r2SCAN meta-GGA predicts that intermetallic Pd$_2$AuAl$_2$ (P4/mbm) has an unscreened intraband plasma energy of 6.00 eV, a lowest principal unscreened plasma frequency of 5.75 eV, a lowest plasmon energy of 15.31 eV, a total solar absorptance of an opaque surface of 39 %, a daylight transmission at 10 nm thickness of 24 % and a bandwidth of hyperbolic dispersion of 0.00 eV. r2SCAN meta-GGA gives hafnium molybdenum nitride (Hf$_5$MoN$_6$) (C2/m) a mean atomic volume of 11.4 Å^3/atom.